formula  symmetry  case  functional  result  experimental value
Ba2Hf3O8  C2/m  -  PBE0  enthalpy of formation -3.44 eV/atom  -
Ga8O5(BO4)(BO3)3  Cm  -  hybrid DFT (HSE06)  computed E_gap 4.82 eV  Ga8O5(BO4)(BO3)3 (C2/m): band gap 4.46 eV (powder, sol-gel synthesis)
(VxNb1−x)2O5 (x = 0.75)  C2/c  random mixed crystal  hybrid DFT (HSE06)  computed E_g (with SOC) 2.94 eV; computed direct gap E_g^dir 3.15 eV; computed bowing parameter b of the energy gap 0.40 eV  -
half-Heusler ScPtBi  -  -  DFT (r2SCAN)  mean Bader atomic volume of scandium 11.8 Å^3; mean Bader atomic volume of platinum 27.8 Å^3; mean Bader atomic volume of bismuth 28.6 Å^3  -
Ti3RuZn2  P4/mmm  [001] axis strained uniaxially by +3%  DFT (r2SCAN)  electronic density of states near the Fermi level (within about 0.2 eV) 0.446 states/eV per atom; E(ε) − E(0) 3.878 meV atom⁻¹; σ_uniaxial (tensile > 0) 2.790 GPa  -
BeLa3AlS7  P63  Ge substituting for Al (Ge_Al), 1-in-4 replacement  hybrid DFT (HSE06)  computed widest gap in the density of states around E_F 1.682 eV; computed E_LUMO − E_HOMO 0.677 eV; net magnetic moment of the simulation cell (spin only) 1 μB; max. atomic spin moment m_s 0.229 μB  -
ordered In0.5Ga0.5N  I-42d  antisite N on the Ga sublattice (N_Ga)  hybrid DFT (HSE06)  (+1/+2) defect level above the top of the valence band 1.20 eV; (+1/+2) defect level below the bottom of the conduction band 0.30 eV  -
Y2IrGe2  C2/m  -  DFT (r2SCAN)  computed E_g (with SOC) 0.00 eV  -
ordered CuSe0.5S0.5  P-4m2  -  r2SCAN+rVV10  B_0 89 GPa  -
Sr3Ir2O9  R-3c  -  hybrid DFT (HSE06)  maximum magnetic moment on an individual atom 1.03 μB; magnetisation μ_0M 0.00 T; min(E_non-FM) − E_FM -43 meV per magnetic atom  -
MnCuAs (copper manganese arsenide)  Pnma  -  DFT (r2SCAN)  V_zz(Mn) -1.73 ×10²¹ V/m²; asymmetry parameter of the electric field gradient at Mn 0.31; Mn quadrupolar coupling constant C_Q (absolute value) 13.8 MHz; highest NQR transition frequency for Mn 4.06 MHz; V_zz(Cu) -0.54 ×10²¹ V/m²; asymmetry parameter of the electric field gradient at Cu 0.29  -
monoclinic Cu2SnS3(010)/monoclinic As2Te3(001) interface  -  -  r2SCAN+rVV10  work of separation 0.40 J/m²; shortest interfacial contact distance 2.50 Å; interfacial dipole 0.29 eV  -